{"formula": "BaTh4(AsO4)6", "sg": "C2, No. 5", "xc": "r²SCAN", "volume of the conventional unit cell [Å³]": 1049, "number of formula units Z": 2}
{"formula": "SnSi5Ge3C3", "sg": "Cm, No. 8", "xc": "GFN1-xTB (tight binding)", "volume of the unit cell [Å³]": 401.4, "number of atoms in the cell": 24, "volume per atom [Å³]": 16.72}